Compound & Symmetry & Functional & Result \\
\hline
cubic ordered Mg₀.₇₅Cd₀.₂₅O & P-43m, No. 215 & PBEsol & mh* (harmonic average over directions) 1.469 m_e; Hill shear modulus 36.95 GPa; Hill-averaged Young's modulus 100.1 GPa; C11 138.0 GPa; C12 103.5 GPa \\
NaBe2GaF8 & C2/m & r2SCAN & main component Vzz of the EFG tensor at Na -1.83 ×10²¹ V/m²; EFG asymmetry (Na) 0.26; size of the Na NMR quadrupolar coupling CQ 4.59 MHz; max. NQR freq. (Na) 2.32 MHz; main component Vzz of the EFG tensor at Be -0.48 ×10²¹ V/m²; EFG asymmetry (Be) 0.12 \\